Calculated properties

Compound  Symmetry  Theory  Result
Kr  P63/mmc, #194  PBEsol+D3(BJ)  unit-cell volume 90.80 Å³; number of atoms in the cell 2; volume per atom 45.40 Å³
Ti3TaAl8  Imm2  EAM (force field)  unit cell volume (Z = 2) 409.4 Å³
Ti3Ir2Pt  Cmmm  r²SCAN  unit cell volume 180.4 Å³; number of atoms in the cell 12
Ga5P4Sb  I-4m2  GFN1-xTB (tight binding)  unit-cell volume 473.5 Å³; number of atoms in the cell 20
V4FeGe3  I4/mcm, #140  PBEsol  cell volume V (32 atoms) 418.0 Å³
Sc2CoAl3  P63/mmc, #194  r²SCAN  unit cell volume (12 atoms) 198.0 Å³
K2HgO2  I4/mmm, #139  PBEsol  conventional cell volume 208.5 Å³; number of formula units Z 2
Cd8Al  I4/mmm, #139  r²SCAN  volume of the conventional unit cell (18 atoms) 382.1 Å³
Zr2AuCuSi4  P-4m2, #115  PBEsol  volume of the unit cell 126.9 Å³; number of atoms in the cell 8
Ta5Mo2  C2/m, #12  vdW-DF-cx  cell volume 238.1 Å³; number of formula units Z 2
ZrTaCo2  P21/m, #11  PBEsol  conventional cell volume (8 atoms) 117.8 Å³
Ba2BiTaO6  I4/m, #87  LDA  cell volume V 301.7 Å³; number of atoms in the cell 20